First-principles data

- Ti₂HfC in Cmmm, #65: r2SCAN meta-GGA unit cell volume 124.9 Å³, number of formula units Z 2
- TiTaC₂ in R3̄m, #166: DFT (PBEsol) cell volume (hexagonal axes) 125.6 Å³, number of atoms in the cell 12
- ZnPt₄Ru in P4/mmm, #123: DFT (PBEsol) unit-cell volume (6 atoms) 86.19 Å³, volume per atom 14.37 Å³
- Cr₂Ti₄Ge₅ in Ibam, #72: r2SCAN meta-GGA unit-cell volume 665.7 Å³, number of formula units Z 4
- Pt2Al3 in P-3m1: DFT (PBEsol) volume of the conventional unit cell 79.36 Å³, number of atoms in the cell 5
- MgIr₃ in Cmmm, #65: vdW-DF-cx unit cell volume (Z = 2) 115.5 Å³
- VSc₂AsO₈ in I4̄, #82: DFT (PBEsol) conventional cell volume (Z = 2) 247.1 Å³
- ordered Ga₀.₇₅Al₀.₂₅P in Amm2, #38: DFT-LDA cell volume (16 atoms) 321.3 Å³, volume per atom 20.08 Å³
- SnIn₂CdN₄ in I4̄2m, #121: r2SCAN meta-GGA unit cell volume 249.6 Å³, number of formula units Z 2, volume per atom 15.60 Å³
- MoNb₂O₆ in P3̄1m, #162: DFT (PBEsol) unit cell volume 100.2 Å³, number of atoms in the cell 9
- Cu: PW91 cell volume (4 atoms) 48.14 Å³
- TaW3S7Te in P3m1: rev-vdW-DF2 unit cell volume (Z = 1) 229.5 Å³
- CoNbB₄ in P6/mmm, #191: r2SCAN meta-GGA unit cell volume 48.90 Å³, number of formula units Z 1
- CdMgSe₂ in Cm, #8: DFT (PBEsol) unit cell volume 433.6 Å³, number of formula units Z 4, volume per atom 27.10 Å³
- Sc4Ag2CuAl in R-3m: HSE06 hybrid DFT cell volume V (hexagonal axes) 466.4 Å³, number of formula units Z 3, volume per atom 19.43 Å³
- NaCl-type SnSb: DFT (PBE) unit-cell volume 236.2 Å³, number of formula units Z 4
- AlNiBO₄ in Pnma, #62: r2SCAN+U cell volume V (Z = 4) 240.5 Å³
- K₂Sb₂SSe₃ in P1, #1: DFT (PBEsol) unit cell volume 249.9 Å³, number of formula units Z 1
- VO₂F in P1, #1: r2SCAN meta-GGA volume of the conventional unit cell 99.68 Å³, number of formula units Z 2
- Hf3ZrO8 in P-4m2: optB88-vdW unit cell volume (12 atoms) 135.9 Å³
- La3Rh9SiB5 in P-6m2: r2SCAN meta-GGA unit-cell volume 255.1 Å³, number of formula units Z 1
- Ba2Mo2NO5 in P4/mmm: HSE06 hybrid DFT volume of the conventional unit cell 129.4 Å³, number of formula units Z 1
- Nb3W2Mo4 in P-3m1: DFT (PBEsol) conventional cell volume 144.2 Å³, number of atoms in the cell 9
- Ga3B5N6As2 in Pmm2: rev-vdW-DF2 unit cell volume (Z = 1) 217.0 Å³